r2SCAN meta-GGA gives the (10-14) surface of Zn2ScSbO6 (R3) a surface energy of 1.42 J/m².